Calculated properties

Ca2RuO4 (Pbca), Ru 3d core level, reference: ruthenium, in space group 194 by r²SCAN => core-level binding energy shift due to initial-state effects 1.00 eV